First-principles data

r2SCAN predicts that Ga₃ZnSr (I4mm) has a spectral width of the hyperbolic regime of 0.00 eV and a ⟨ε2^inter⟩ (800–2500 nm) of 18.